First-principles data

rhombohedral InGaO2 (R-3m), absolute temperature 300 K by r2SCAN (remark: metallic, and in good metals electrons carry most of the heat; the lattice part leaves out scattering by electrons, so may be too high) => lattice thermal conductivity within one 100 nm grain (a) 14 W/(m K), lattice thermal conductivity within one 100 nm grain (b) 14 W/(m K), lattice thermal conductivity within one 100 nm grain (c) 6.0 W/(m K)
orthorhombic Cr2RhIr5 (Amm2) by r2SCAN + spin-orbit coupling => spin magnetisation 0.20 T
tetragonal Mn3Co4Si (I4/mmm) by LDA => formation energy -0.14 eV/atom
orthorhombic Na2InGaH4 (Amm2), uniaxial strain ∥ [001]: +0.8% by r2SCAN (remark: doubtful) => mean electronic relative permittivity 6.242, long-wavelength refractive index (mean over directions) 2.498
Ti3IrSe6 (R-3) by r2SCAN => mean Bader charge (Ti) 1.60 e, mean Bader charge (Ir) 0.17 e, mean Bader charge (Se) -0.83 e
Fr2Na3Cl5 (Immm) by HSE06 => calculated band gap 5.56 eV
BeCu2I4 (I-42m), (101) surface, 10.5 Å film by HISS+SOC => calculated smallest direct gap 4.276 eV
monoclinic Ag4Hf2Se5S (Pm) by HSEsol => onset of strong absorption (10 per μm) 2.304 eV, reflectance at 589 nm 31.39 %, refractive index at 589 nm 3.528, extinction coefficient at 589 nm 0.258, refractive index at 193 nm 1.929, extinction coefficient at 193 nm 1.616
CsMnSbSe3 (Cmc21) by r2SCAN+rVV10 => quadrupole coupling size (Mn) 24.0 MHz, highest NQR line (Mn) 7.19 MHz, field gradient Vzz (Sb) -4.11 ×10²¹ V/m², field gradient's asymmetry (Sb) 0.25, quadrupole coupling size (Sb) 53.9 MHz, highest NQR line (Sb) 16.0 MHz
orthorhombic TaNb2VN4 (Pmm2) by PBEsol => calculated gap between filled and empty levels 0.000 eV
tetragonal Ni2Zn5 (P4/mbm) by r2SCAN => formation energy -0.17 eV/atom
cubic Pd4InSn12 (Im-3) by r2SCAN => field gradient's asymmetry (Sn) 0.37
cubic Ni3Sb2S2 (I2_13) by r2SCAN => states at the Fermi level 0.27 per eV per atom
monoclinic Hf2GeS4Se2 (Cm), uniaxial ε_[010] = -1.5%, ε⊥ = 0 by rVV10 => lowest optical phonon at the zone centre (negative if imaginary) -45.95 cm⁻¹
beta-LiAsSe2, holes in the valence band by r2SCAN + spin-orbit coupling (remark: The undoped crystal's own electrons and holes change the coefficient by 10 μV/K or more up to 10¹⁹ per cm³ at 900 K, and the second set's often at heavier doping and lower temperature too. Those values, of which some even have their sign reversed, hang on the gap, and on giving electrons and holes the same relaxation time. r2SCAN usually makes a gap too narrow. HSE06 gives these bands a gap of 1.21 eV) => Seebeck coefficient at 300 K (doping 1e+18 per cm³) 572 μV/K, Seebeck coefficient at 300 K (doping 1e+19 per cm³) 376 μV/K, Seebeck coefficient at 300 K (doping 1e+20 per cm³) 194 μV/K, Seebeck coefficient at 300 K (doping 1e+21 per cm³) 71 μV/K
SbAsSe3 (Pnma), Sb vacancy, in the growth that favours it most by r2SCAN+rVV10 with HSE06 band edges (remark: further charges may be stable) => formation energy with Fermi level at valence band top (charge +1) 0.54 eV, formation energy with Fermi level at valence band top (charge -1) 1.28 eV, formation energy with Fermi level at valence band top (charge -3) 1.88 eV
hexagonal Mg2Sc2O5 (P6_3/mmc) by PBEsol => electron effective mass 0.79 m_e
trigonal CaNpTcO6 (P-31c) by r2SCAN => energy above hull 38 meV/atom, cohesive energy 6.00 eV/atom, density 6.28 g/cm³, formation energy with spin-orbit coupling -2.726 eV/atom
hexagonal Y3Al4Sn2 (P-62m) by r2SCAN => elastic constant (C11) 123 GPa, elastic constant (C12) 51.6 GPa, elastic constant (C13) 50.6 GPa, elastic constant (C33) 119 GPa, elastic constant (C44) 55.1 GPa
monoclinic Na3Y3MoO8 (C2/m) by HSE06 => calculated least direct gap 1.87 eV
amorphous Nb2O5, Ag on Nb's site, mean over sites by HSE06 (remark: this method missed its lab check; a learned potential made the glass; only 3 of 6 sites gave a value) => vertical level above valence band (charge -2 to -1) 1.02 eV, vertical level below conduction band (charge -2 to -1) 3.27 eV, vertical level above valence band (charge -2 to -3) 3.18 eV, vertical level below conduction band (charge -2 to -3) 1.15 eV
monoclinic C2H3AgClN (P2_1/m), pressurized to 4.5 GPa by PET-OMat-S+D3(BJ) (machine-learned potential) => lowest optical phonon at the zone centre (negative if imaginary) 42.04 cm⁻¹
Ho5In3 (P63/mcm) by r2SCAN => permittivity at 633 nm (ε1) -2.3, permittivity at 633 nm (ε2) 20
MgZn9Al2 (I41/amd) by r2SCAN => magnetic moment 0.00 μB/atom
tetragonal Al4NPSbAs (I-4) by PBEsol => lowest optical phonon at the zone centre (negative if imaginary) 99.37 cm⁻¹
trigonal Ca3Au4Zn2In2 (P-3m1) by r2SCAN => nearest neighbours (Au–Zn) 2.66 Å, nearest neighbours (Au–In) 2.80 Å, nearest neighbours (Ca–Au) 2.99 Å
orthorhombic CaMgInSn (Pmmm) by r2SCAN => electrons per atom (filled shells, Sn 5p) 3.4, band centre from the Fermi level (filled shells, Sn 5p) -2.31 eV
tetragonal MgHg2Zn2Se5 (I-4m2) by TPSSh => calculated band gap 1.17 eV
orthorhombic BaTaN2 (Cmce) by r2SCAN shifted to the HSE06 gap => refractive index at long wavelengths 4.30, electronic permittivity 18.5, refractive index at 589 nm 1.83, birefringence at long wavelengths 2.782, birefringence at 589 nm 1.530, onset of direct absorption at 1 per μm 0.58 eV
triclinic C14H10O2N2Cl2 (P-1) by r2SCAN+rVV10 shifted to the HSE06 gap => refractive index at long wavelengths 1.82, electronic permittivity 3.31, refractive index at 589 nm 1.88, birefringence at long wavelengths 0.413, birefringence at 589 nm 0.472, Abbe number 19
orthorhombic cesium selenide (Fdd2) by r2SCAN+rVV10 shifted to the HSE06 gap => refractive index at 589 nm (along a) 2.09, refractive index at 589 nm (along b) 2.05, refractive index at 589 nm (along c) 2.06
wurtzite gallium nitride, N self-interstitial by r2SCAN with HSE06 band edges => transition level above valence band (+2/+1) 0.36 eV, transition level below conduction band (+2/+1) 2.84 eV, transition level above valence band (+1/0) 2.00 eV, transition level below conduction band (+1/0) 1.20 eV, transition level above valence band (0/-1) 2.61 eV, transition level below conduction band (0/-1) 0.58 eV